First-principles data

intermetallic TaCo₃ (No. 194)
functional: r2SCAN, quasi-harmonic to first order, at constant pressure, with the electrons' part, if any
heat capacity at constant pressure at 300 K by r2SCAN: 94.8 J/(mol K)

Al₂O₇Si₂ (No. 15)
functional: r2SCAN, quasi-harmonic to first order, at constant pressure, with the electrons' part, if any
heat capacity at constant pressure at 300 K by r2SCAN: 167 J/(mol K)